* AgSb$_{4}$Se$_{7}$ in P$\bar{3}$m1: r2SCAN+rVV10 shortest Ag–Se bond length 2.77 Å, shortest Sb–Se bond length 2.79 Å
* Tl2CuMn2Se6 in C2/m: DFT (r2SCAN) shortest Cu–Se bond length 2.51 Å, shortest Mn–Se bond length 2.51 Å, shortest Tl–Se bond length 3.16 Å
* La2RhN3 in Immm: DFT (r2SCAN) shortest Rh–N bond length 1.89 Å, shortest La–N bond length 2.43 Å
* Ni2AlSi in P63/mmc: DFT (r2SCAN) shortest Ni–Si bond length 2.30 Å, shortest Ni–Al bond length 2.52 Å
* W$_{2}$OF$_{8}$ in P1: r2SCAN+U+rVV10 shortest W–F bond length 1.83 Å, shortest W–O bond length 1.86 Å
* Sn$_{2}$GeTe$_{3}$ in Pm: r2SCAN+rVV10 shortest Ge–Te bond length 2.81 Å, shortest Sn–Te bond length 3.03 Å
* ScFeRh$_{14}$ in P4/mmm: DFT (r2SCAN) d$_{NN}$(Rh–Rh) 2.66 Å, shortest Fe–Rh bond length 2.69 Å, shortest Sc–Rh bond length 2.69 Å
* Y$_{4}$Sb$_{2}$AsTe in P2/m: r2SCAN+rVV10 shortest Y–As bond length 2.96 Å, shortest Y–Sb bond length 3.00 Å, shortest Y–Te bond length 3.08 Å
* Nb$_{12}$O$_{29}$(SeO$_{4}$) in C2: DFT (r2SCAN) shortest Se–O bond length 1.64 Å, shortest Nb–O bond length 1.78 Å
* SrThP$_{2}$ in R$\bar{3}$m: r2SCAN+rVV10 shortest Th–P bond length 2.92 Å, shortest Sr–P bond length 3.12 Å
* Ca$_{3}$Cu$_{2}$Al$_{3}$ in Pnma: DFT (r2SCAN) shortest Cu–Al bond length 2.52 Å, shortest Ca–Al bond length 3.02 Å, shortest Ca–Cu bond length 3.08 Å
* KNa$_{2}$TaS$_{4}$ in Pmn2$_{1}$: r2SCAN+rVV10 shortest Ta–S bond length 2.27 Å, shortest Na–S bond length 2.71 Å, shortest K–S bond length 3.10 Å